First-principles data

When ThNi2H2 (P6/mmm, hexagonal) is calculated with r²SCAN, the unit cell volume (Z = 1) is 56.50 Å³.